With revTPSS, we obtain for orthorhombic LiCs2Sb (Cmcm) a unit cell volume of 704.1 Å³ and a number of formula units Z of 4.
With PET-MAD-S 1.6 (machine-learned potential), we obtain for Ta2NbN3 (P63/mmc) a unit cell volume (12 atoms) of 129.4 Å³ and a volume per atom of 10.78 Å³.
With DFT-LDA, we obtain for rhombohedral AlGaSb2 (R3m) a unit cell volume (hexagonal axes) of 336.8 Å³, a number of formula units Z of 3 and a volume per atom of 28.07 Å³.
With SevenNet-0 (machine-learned potential), we obtain for hexagonal Sc3C (P6_3/mcm) a unit cell volume of 157.4 Å³, a number of formula units Z of 2 and a volume per atom of 19.68 Å³.
Calculations on rhombohedral ordered In0.75Ga0.25As0.25Sb0.75 (R3m) with PET-OMat-S (machine-learned potential) yield a unit cell volume (hexagonal axes) of 796.6 Å³, a number of atoms in the cell of 24 and a volume per atom of 33.19 Å³.
Calculations on orthorhombic ordered In0.5Ga0.25Al0.25As0.75P0.25 (Pmm2) with PBE+D3 yield a unit cell volume (8 atoms) of 202.7 Å³ and a volume per atom of 25.33 Å³.
With PET-OMat-S (machine-learned potential), we obtain for cubic BiNb6Sb (Pm-3) a unit cell volume of 153.8 Å³ and a number of formula units Z of 1.
Calculations on rhombohedral BiI3 with optB88-vdW yield a unit cell volume (hexagonal axes) of 1042 Å³ and a number of atoms in the cell of 24.